DFT results

Task: estimate the r²SCAN+U shifted to the HSE06 gap result for V3O5F (space group Pc).
Answer: long-wavelength refractive index 2.70, ε_inf 7.26, real refractive index (589 nm) 3.09, birefringence in the long-wavelength limit 0.176, optical birefringence at 589 nm 0.557 and direct absorption edge (α = 1 μm⁻¹) 1.71 eV